First-principles data

Within r2SCAN, In4IrY5 in No. 123 is found to have a unit-cell volume (Z = 1) of 251.9 Å³.
Within r2SCAN, Sc2Fe in P-1 is found to have a volume of the unit cell of 119.0 Å³, a number of atoms in the cell of 6 and a volume per atom of 19.84 Å³.
GeHf5N8 in No. 82 was studied in PET-OMat-S (machine-learned potential), where its unit-cell volume (Z = 2) equals 412.8 Å³.
Within optB88-vdW, RuSi2 in No. 225 is found to have a unit-cell volume of 185.5 Å³, a number of atoms in the cell of 12 and a volume per atom of 15.46 Å³.